Computed values

At the r2SCAN+rVV10 level, cubic calcium sulfide (100)/trigonal lanthanum oxysulfide (01-11) shows a work of separation per unit area of 0.995 J m-2, a minimum distance across the interface d_min of 2.33 Å and a potential step due to the interface dipole of 0.118 eV.